With r2SCAN+U, we obtain for wolframite-type FeVO4 in P2/c an EFG V$_{zz}$ (Fe) of -3.29 ×10²¹ V/m², an EFG asymmetry parameter η at the Fe site of 0.88, an EFG V$_{zz}$ (V) of 3.95 ×10²¹ V/m², an EFG asymmetry parameter η at the V site of 0.62, a V quadrupolar coupling magnitude of 4.97 MHz and a highest pure quadrupole resonance frequency of vanadium of 1.02 MHz.
With r²SCAN, we obtain for BC$_{3}$K$_{2}$N$_{3}$ in Fdd2 an EFG V$_{zz}$ (K) of -1.69 ×10²¹ V/m², an EFG asymmetry parameter η at the K site of 0.19, a K quadrupolar coupling magnitude of 2.46 MHz, a highest pure quadrupole resonance frequency of potassium of 1.24 MHz, an EFG V$_{zz}$ (B) of -0.84 ×10²¹ V/m² and an EFG asymmetry parameter η at the B site of 0.00.
Calculations on Au$_{3}$La$_{2}$SnZn$_{4}$ in P$\bar{4}$m2 with r²SCAN yield an EFG V$_{zz}$ (La) of 6.06 ×10²¹ V/m², an EFG asymmetry parameter η at the La site of 0.39, a La quadrupolar coupling magnitude of 30.2 MHz, a highest pure quadrupole resonance frequency of lanthanum of 6.37 MHz, an EFG V$_{zz}$ (Sn) of -17.3 ×10²¹ V/m² and an EFG asymmetry parameter η at the Sn site of 0.00.
Calculations on Mo$_{6}$O$_{24}$Rb$_{8}$Zr in C2/m with r²SCAN yield an EFG V$_{zz}$ (Zr) of -5.40 ×10²¹ V/m², an EFG asymmetry parameter η at the Zr site of 0.76, a Zr quadrupolar coupling magnitude of 23.0 MHz and a highest pure quadrupole resonance frequency of zirconium of 6.33 MHz.
Calculations on ordered Hf$_{0.25}$Ti$_{0.75}$C in Pm$\bar{3}$m with r²SCAN yield an EFG V$_{zz}$ (Hf) of 0.00 ×10²¹ V/m², an EFG V$_{zz}$ (Ti) of 0.87 ×10²¹ V/m², an EFG asymmetry parameter η at the Ti site of 0.00, a Ti quadrupolar coupling magnitude of 5.18 MHz and a highest pure quadrupole resonance frequency of titanium of 1.11 MHz.
With r²SCAN, we obtain for La3Mg2Ag4 in C2/m an EFG V$_{zz}$ (Mg) of 1.35 ×10²¹ V/m², an EFG asymmetry parameter η at the Mg site of 0.39, a Mg quadrupolar coupling magnitude of 6.52 MHz and a highest pure quadrupole resonance frequency of magnesium of 1.90 MHz.
Calculations on B$_{3}$H$_{27}$N$_{5}$Y in P6$_{3}$ with r2SCAN+rVV10 yield an EFG V$_{zz}$ (Y) of -6.23 ×10²¹ V/m², an EFG asymmetry parameter η at the Y site of 0.00, an EFG V$_{zz}$ (B) of -0.51 ×10²¹ V/m², an EFG asymmetry parameter η at the B site of 0.99, a B quadrupolar coupling magnitude of 0.499 MHz and a highest pure quadrupole resonance frequency of boron of 0.288 MHz.
With r²SCAN, we obtain for Al$_{6}$Sc$_{5}$Ti in Immm an EFG V$_{zz}$ (Ti) of -0.93 ×10²¹ V/m², an EFG asymmetry parameter η at the Ti site of 0.56, a Ti quadrupolar coupling magnitude of 5.57 MHz and a highest pure quadrupole resonance frequency of titanium of 1.15 MHz.
Calculations on As$_{3}$In in R$\bar{3}$m with r²SCAN yield an EFG V$_{zz}$ (In) of 5.37 ×10²¹ V/m², an EFG asymmetry parameter η at the In site of 0.00, an In quadrupolar coupling magnitude of 100 MHz, a highest pure quadrupole resonance frequency of indium of 16.7 MHz, an EFG V$_{zz}$ (As) of -11.8 ×10²¹ V/m² and an EFG asymmetry parameter η at the As site of 0.65.
Calculations on O$_{3}$SrTa in Pnma with r²SCAN yield an EFG V$_{zz}$ (Sr) of 3.53 ×10²¹ V/m², an EFG asymmetry parameter η at the Sr site of 0.23, a Sr quadrupolar coupling magnitude of 26.1 MHz and a highest pure quadrupole resonance frequency of strontium of 4.32 MHz.
With r²SCAN, we obtain for Co$_{2}$IrNb in P4/mmm an EFG V$_{zz}$ (Nb) of 2.62 ×10²¹ V/m², an EFG asymmetry parameter η at the Nb site of 0.00, a Nb quadrupolar coupling magnitude of 20.3 MHz, a highest pure quadrupole resonance frequency of niobium of 3.38 MHz and an EFG V$_{zz}$ (Co) of -2.17 ×10²¹ V/m².
Calculations on SnTe$_{4}$Y$_{5}$ in I4/m with r2SCAN+rVV10 yield an EFG V$_{zz}$ (Sn) of 4.38 ×10²¹ V/m², an EFG asymmetry parameter η at the Sn site of 0.00, an EFG V$_{zz}$ (Te) of 2.15 ×10²¹ V/m² and an EFG asymmetry parameter η at the Te site of 0.11.
Calculations on CuZr$_{3}$ in Cmcm with r²SCAN yield an EFG V$_{zz}$ (Cu) of 4.94 ×10²¹ V/m², an EFG asymmetry parameter η at the Cu site of 0.17, a Cu quadrupolar coupling magnitude of 26.3 MHz and a highest pure quadrupole resonance frequency of copper of 13.2 MHz.
With r2SCAN+rVV10, we obtain for P$_{2}$Se$_{6}$Zn$_{2}$ in R$\bar{3}$ an EFG V$_{zz}$ (Zn) of -0.92 ×10²¹ V/m², an EFG asymmetry parameter η at the Zn site of 0.00, a Zn quadrupolar coupling magnitude of 2.71 MHz, a highest pure quadrupole resonance frequency of zinc of 0.812 MHz, an EFG V$_{zz}$ (P) of -0.36 ×10²¹ V/m² and an EFG asymmetry parameter η at the P site of 0.00.
With r²SCAN, we obtain for AuMgPt in Cmcm an EFG V$_{zz}$ (Mg) of 0.22 ×10²¹ V/m², an EFG asymmetry parameter η at the Mg site of 0.71, a Mg quadrupolar coupling magnitude of 1.07 MHz and a highest pure quadrupole resonance frequency of magnesium of 0.296 MHz.
Calculations on CaNiRhSi$_{2}$ in I$\bar{4}$m2 with r²SCAN yield an EFG V$_{zz}$ (Ca) of -0.93 ×10²¹ V/m², an EFG asymmetry parameter η at the Ca site of 0.00, a Ca quadrupolar coupling magnitude of 0.917 MHz, a highest pure quadrupole resonance frequency of calcium of 0.196 MHz, an EFG V$_{zz}$ (Ni) of -1.04 ×10²¹ V/m² and an EFG asymmetry parameter η at the Ni site of 0.00.